{"compound": "Be1 H2 Rh2", "space_group": "P4/mmm", "method": "PBEsol, harmonic", "hydrogen mean force constant ⟨F⟩ calculated with PBEsol [N/m]": 55}